Computed values

At the PBEsol level, trigonal NbW₃TiC₅ (P3m1) shows a lowest optical phonon at the zone centre (negative if imaginary) of 75.26 cm⁻¹. At the r2SCAN+rVV10 and r2SCAN level, fibrous red P (P-1) shows a strongest infrared line of 200 cm-1, a strongest infrared line's intensity of 1.34 km/mol, a total infrared intensity of 9.59 km/mol and a highest polar longitudinal frequency of 476 cm-1. According to r2SCAN, a single silicon impurity atom in monoclinic Ca₄Ni₃C₅ (C2/m) (remark: it replaces C) has a heat of solution at saturation of 1.99 eV and a change of volume of 11.2 Å³ per solute atom. At the BEEF-vdW level, orthorhombic CuPt₇Au (Imm2) (remark: doubtful: it includes the strain energy of another functional's geometry) shows an energy of mixing from Pt8Au and Cu8Au in the Immm structure of -35.93 meV/atom.